With PBEsol+DMFT, we obtain for CuNb2 in P4/nmm an electronic heat capacity coefficient γ of 6.270 mJ/(mol K²).
With r2SCAN+rVV10, we obtain for CaLa5Te8 in I-4 an energy above hull of 11 meV/atom, a cohesive energy of 4.97 eV/atom, a states at Fermi level of 0.57 per eV per atom, an unenhanced Sommerfeld coefficient of 18.8 mJ/(mol K²), a density of 6.49 g/cm³ and a formation energy with spin-orbit coupling of -1.867 eV/atom.
With r²SCAN, we obtain for Zn5La2Si in Cmcm an energy above hull of 3 meV/atom, a cohesive energy of 2.99 eV/atom, a states at Fermi level of 0.48 per eV per atom, an unenhanced Sommerfeld coefficient of 9.04 mJ/(mol K²) and a density of 6.50 g/cm³.
Calculations on MgB3F12 in P63/m with r2SCAN+rVV10 yield an energy above hull of 69 meV/atom, a cohesive energy of 4.93 eV/atom, a states at Fermi level of 0.30 per eV per atom, an unenhanced Sommerfeld coefficient of 11.4 mJ/(mol K²) and a density of 2.60 g/cm³.